{"compound": "2H-copper(I) aluminate", "space_group": "P6₃/mmc, No. 194", "method": "DFT-LDA", "volume of the unit cell [Å³]": 77.25, "number of formula units Z": 2}
{"compound": "ZrRuAl₂", "space_group": "F4̄3m, No. 216", "method": "r2SCAN meta-GGA", "volume of the unit cell [Å³]": 253.9, "number of formula units Z": 4}
{"compound": "SrAu₄Ag", "space_group": "F4̄3m, No. 216", "method": "DFT (PBEsol)", "volume of the unit cell [Å³]": 478.7, "number of atoms in the cell": 24}
{"compound": "YIn₂AlN₄", "space_group": "I4̄m2, No. 119", "method": "DFT (PBE)", "volume of the unit cell (16 atoms) [Å³]": 200.7}
{"compound": "Ba₂AsSbO₆", "space_group": "P4/mmm, No. 123", "method": "MACE-MPA-0 (machine-learned potential)", "volume of the unit cell [Å³]": 148.4, "number of formula units Z": 1}
{"compound": "CePt2", "space_group": "Fd-3m", "method": "DFT (PBE)", "volume of the unit cell [Å³]": 469.2, "number of formula units Z": 8}
{"compound": "Li₃Ni₃Sn₂", "space_group": "R3m, No. 160", "method": "r2SCAN meta-GGA", "volume of the unit cell (hexagonal axes) [Å³]": 327.6, "number of formula units Z": 3}
{"compound": "Co11Si5", "space_group": "Pm-3m", "method": "HISS", "volume of the unit cell [Å³]": 166.7, "number of formula units Z": 1, "volume per atom [Å³]": 10.42}
{"compound": "CaIrO₄", "space_group": "P2₁/c, No. 14", "method": "MACE-MPA-0 (machine-learned potential)", "volume of the unit cell (Z = 2) [Å³]": 148.0}
{"compound": "MnCr₂O₈", "space_group": "P3̄, No. 147", "method": "r2SCAN+rVV10", "volume of the unit cell (Z = 1) [Å³]": 141.5}
{"compound": "monoclinic cobalt(II) metavanadate", "method": "r2SCAN+U+rVV10", "volume of the unit cell [Å³]": 194.2, "number of formula units Z": 2}
{"compound": "Bi₈Se₉", "space_group": "R3̄m, No. 166", "method": "r2SCAN+rVV10", "volume of the unit cell (hexagonal axes) [Å³]": 1518, "number of atoms in the cell": 51}
{"compound": "AuIn2", "space_group": "Fm-3m", "method": "HSE12", "volume of the unit cell (12 atoms) [Å³]": 283.7, "volume per atom [Å³]": 23.64}
{"compound": "TaNbGaC", "space_group": "Pm, No. 6", "method": "PET-MAD-S 1.6 (machine-learned potential)", "volume of the unit cell [Å³]": 114.1, "number of atoms in the cell": 8}
{"compound": "stannic oxide", "space_group": "P6₂22, No. 180", "method": "r2SCAN meta-GGA", "volume of the unit cell (Z = 3) [Å³]": 204.6}
{"compound": "RuAuSn4", "space_group": "P4/mmm", "method": "PET-OMat-S (machine-learned potential)", "volume of the unit cell [Å³]": 142.0, "number of formula units Z": 1}
{"compound": "HfNbTe4", "space_group": "P-3m1", "method": "r2SCAN+rVV10", "volume of the unit cell (6 atoms) [Å³]": 173.2, "volume per atom [Å³]": 28.86}
{"compound": "LiSiBO₄", "space_group": "I4̄, No. 82", "method": "HSE06 hybrid DFT", "volume of the unit cell [Å³]": 132.0, "number of atoms in the cell": 14}
{"compound": "Al₂In₂Sb₃N", "space_group": "Cmm2, No. 35", "method": "DFT (PBEsol)", "volume of the unit cell (16 atoms) [Å³]": 414.5, "volume per atom [Å³]": 25.91}
{"compound": "Hg₄ZnS₄Se", "space_group": "R3m, No. 160", "method": "HSE06 hybrid DFT", "volume of the unit cell (hexagonal axes) [Å³]": 761.4, "number of formula units Z": 3}
{"compound": "alpha-iron tetraphosphide", "method": "rev-vdW-DF2", "volume of the unit cell [Å³]": 433.2, "number of formula units Z": 6}
{"compound": "CaOsPtSi₂", "space_group": "I4̄m2, No. 119", "method": "HSE06 hybrid DFT", "volume of the unit cell (Z = 2) [Å³]": 168.2}
{"compound": "CuAlSn₂O₆", "space_group": "R3, No. 146", "method": "SevenNet-0 (machine-learned potential)", "volume of the unit cell (hexagonal axes, 30 atoms) [Å³]": 339.7, "volume per atom [Å³]": 11.32}
{"compound": "MgFeO₂", "space_group": "P4/mmm, No. 123", "method": "DFT (PBEsol)", "volume of the unit cell (4 atoms) [Å³]": 39.22, "volume per atom [Å³]": 9.805}
{"compound": "PbGeBr₆", "space_group": "P312, No. 149", "method": "r2SCAN+D3(BJ)", "volume of the unit cell [Å³]": 278.5, "number of formula units Z": 1, "volume per atom [Å³]": 34.81}
{"compound": "B2 cobalt monoaluminide", "method": "rVV10", "volume of the unit cell [Å³]": 23.38, "number of formula units Z": 1}
{"compound": "rock-salt niobium(IV) carbide", "method": "PET-OMAD-S (machine-learned potential)", "volume of the unit cell [Å³]": 88.24, "number of atoms in the cell": 8, "volume per atom [Å³]": 11.03}
{"compound": "In₅AlP₄Sb₂", "space_group": "Pm, No. 6", "method": "r2SCAN meta-GGA", "volume of the unit cell [Å³]": 333.2, "number of atoms in the cell": 12}
{"compound": "Sc3CoBC3", "space_group": "Cm", "method": "DFT-LDA", "volume of the unit cell [Å³]": 173.9, "number of formula units Z": 2, "volume per atom [Å³]": 10.87}
{"compound": "MgPt₃Ga₂", "space_group": "P6/mmm, No. 191", "method": "r2SCAN meta-GGA", "volume of the unit cell [Å³]": 106.7, "number of formula units Z": 1}
{"compound": "ScV5", "space_group": "Cmmm", "method": "HSE06 hybrid DFT", "volume of the unit cell [Å³]": 176.6, "number of atoms in the cell": 12, "volume per atom [Å³]": 14.72}
{"compound": "palladium", "space_group": "Fm3̄m, No. 225", "method": "r2SCAN meta-GGA", "volume of the unit cell (4 atoms) [Å³]": 59.93, "volume per atom [Å³]": 14.98}